DFT results

Crystal & Symmetry & Case & Theory & Remark & Result & experimental value \\
\hline
RhPd & I41/amd & - & PBEsol+DMFT & - & γ 10.326 mJ/(mol K²) & - \\
CrPd$_{2}$Pt$_{9}$ & P4/mmm & - & r²SCAN & - & E_above_hull 1 meV atom⁻¹; cohesive energy (E$_{coh}$) 5.38 eV/atom; density of states at the Fermi energy 1.53 per eV per atom; unrenormalized Sommerfeld coefficient γ$_{0}$ 43.4 mJ/(mol K²); crystal density 18.59 g/cm³; formation energy E$_{f}$ calculated with spin–orbit coupling (SOC) -0.140 eV/atom & - \\
rocksalt PbSe & Fm-3m & element: Pb & r2SCAN+rVV10, harmonic & - & upper-to-lower edge frequency ratio of the lowest phonon band gap (r2SCAN, 1 if no gap) 1; phonon zero-point energy computed with the r2SCAN functional 15.3 meV atom⁻¹; r2SCAN vibrational entropy at 298 K 101.6 J/(mol K); Pb phonon band center from r2SCAN 58 cm⁻¹; lead mean force constant ⟨F⟩ calculated with r2SCAN 47 N/m; RMS displacement of Pb along one axis at 0 K (r2SCAN) 0.0404 Å & standard entropy = 24.5 cal/(mol K) (NaCl type, 298 K) \\
non-crystalline HfTaSiO$_{x}$ (Hf:Ta:Si = 53:25:22) & - & - & r2SCAN+rVV10 & a learned potential made the glass & phonon entropy S$_{ph}$ (T = 300 K) 2.30 k_B per atom; zero point energy E$_{ZP}$ 76.6 meV atom⁻¹ & - \\
Ta3Cr8Al & P3m1 & - & r²SCAN & - & E_above_hull 148 meV atom⁻¹; cohesive energy (E$_{coh}$) 4.54 eV/atom; density of states at the Fermi energy 0.51 per eV per atom; unrenormalized Sommerfeld coefficient γ$_{0}$ 14.4 mJ/(mol K²); crystal density 10.18 g/cm³; formation energy E$_{f}$ calculated with spin–orbit coupling (SOC) 0.068 eV/atom & - \\
MgZrIn & Amm2 & - & r²SCAN & - & E_above_hull 21 meV atom⁻¹; cohesive energy (E$_{coh}$) 3.57 eV/atom; density of states at the Fermi energy 0.38 per eV per atom; unrenormalized Sommerfeld coefficient γ$_{0}$ 2.67 mJ/(mol K²); crystal density 5.85 g/cm³ & - \\
AgAu4Zn2Al & R-3m & - & r²SCAN & - & E_above_hull 22 meV atom⁻¹; cohesive energy (E$_{coh}$) 3.11 eV/atom; density of states at the Fermi energy 0.24 per eV per atom; unrenormalized Sommerfeld coefficient γ$_{0}$ 4.56 mJ/(mol K²); crystal density 13.46 g/cm³; formation energy E$_{f}$ calculated with spin–orbit coupling (SOC) -0.232 eV/atom & - \\
hexagonal NbB$_{2}$ & - & - & r²SCAN & - & SC gap 2.0 meV; relative spread of the superconducting gap 50 %; London penetration depth λ$_{L}$ 31 nm; superconducting coherence length 53 nm; electronic specific heat coefficient γ including electron-phonon enhancement 4.2 mJ/(K² mol of formula units); DOS at E$_{F}$ summed over both spin channels 0.33 per eV per atom & Sommerfeld coefficient = 2.331 mJ/(mol K²) \\
RbMgCl$_{3}$ & P6$_{3}$/mmc & - & r2SCAN+rVV10 & - & phonon entropy S$_{ph}$(50 K) 30.5 J/(mol K); phonon entropy S$_{ph}$(100 K) 76.5 J/(mol K); phonon entropy S$_{ph}$(200 K) 144.5 J/(mol K); phonon entropy S$_{ph}$(298 K) 190.0 J/(mol K); phonon entropy S$_{ph}$(600 K) 274.5 J/(mol K); phonon entropy S$_{ph}$(1000 K) 337.5 J/(mol K) & - \\
Zr2TeI2 & P63/mmc & - & r2SCAN+rVV10, harmonic, at constant volume & - & harmonic heat capacity C$_{V}$ at 298 K (r2SCAN) 119.5 J/(mol K) & - \\
BaPd$_{2}$In & P6$_{3}$/mmc & - & r²SCAN & - & E_above_hull 16 meV atom⁻¹; cohesive energy (E$_{coh}$) 3.84 eV/atom; density of states at the Fermi energy 0.51 per eV per atom; unrenormalized Sommerfeld coefficient γ$_{0}$ 4.76 mJ/(mol K²); crystal density 7.41 g/cm³ & - \\
Sc$_{2}$Au$_{3}$In & P-3m1 & - & r²SCAN & - & E_above_hull 53 meV atom⁻¹; cohesive energy (E$_{coh}$) 4.21 eV/atom; density of states at the Fermi energy 0.53 per eV per atom; unrenormalized Sommerfeld coefficient γ$_{0}$ 7.50 mJ/(mol K²); crystal density 11.39 g/cm³; formation energy E$_{f}$ calculated with spin–orbit coupling (SOC) -0.777 eV/atom & - \\